orthorhombic Sn3Pd2Mg3 (Cmcm, orthorhombic), 119Sn Mössbauer spectrum
functional: DFT (r2SCAN)
mean isomer shift against CaSnO3 or SnO2: 1.95 mm/s

tetragonal Sn3Ir4MgCa2 (P-4m2, tetragonal), 119Sn Mössbauer spectrum
functional: DFT (r2SCAN)
mean isomer shift against CaSnO3 or SnO2: 1.51 mm/s